Computed values

DFT (PBE) predicts that Mg2GdCa2 in I4/mmm has a cell volume (Z = 2) of 322.3 Å³ and a volume per atom of 32.23 Å³. r2SCAN meta-GGA predicts that Cu3Y3Sb4 in I-43d has a cell volume of 878.4 Å³ and a number of formula units Z of 4. DFT (PBEsol) gives NiRu in R-3m a cell volume (hexagonal axes) of 72.15 Å³ and a number of atoms in the cell of 6. DFT (PBEsol) gives NiAs-type MgS in P63/mmc a cell volume (4 atoms) of 69.94 Å³ and a volume per atom of 17.49 Å³. r2SCAN meta-GGA gives In3Co4Ge in Pmmm a cell volume (8 atoms) of 114.3 Å³. r2SCAN+U gives In2FeMnO6 in P1 a cell volume of 113.8 Å³ and a number of atoms in the cell of 10. r2SCAN meta-GGA predicts that Y2SrGe4O12 in P4/nbm has a cell volume of 529.7 Å³ and a number of atoms in the cell of 38. r2SCAN meta-GGA gives VBaNaO4 in P3m1 a cell volume of 214.6 Å³ and a number of formula units Z of 2.